TiNbTa4C6 (C2/m) | DFT-HSE06 | unit-cell volume (Z = 2): 260.4 Å³
YSc4AlN6 (P4mm) | DFT-PBEsol | unit cell volume (12 atoms): 136.6 Å³
V2Ni (I4/mcm) | DFT-r2SCAN | unit-cell volume: 152.2 Å³ | number of atoms in the cell: 12 | volume per atom: 12.68 Å³
La5Ir2In (I4/mcm) | DFT-r2SCAN | cell volume V (Z = 4): 948.8 Å³ | volume per atom: 29.65 Å³
Ti2ZnN (Cmcm) | DFT-r2SCAN | unit cell volume: 202.1 Å³ | number of atoms in the cell: 16 | volume per atom: 12.63 Å³
LaIrCd (P-62m) | DFT-r2SCAN | unit-cell volume: 206.8 Å³ | number of formula units Z: 3
TaBe3 (R-3m) | DFT-r2SCAN | unit-cell volume (hexagonal axes, Z = 9): 373.7 Å³ | volume per atom: 10.38 Å³
TiIrRu2Si4 (Pm) | PW91 | unit cell volume: 112.3 Å³ | number of formula units Z: 1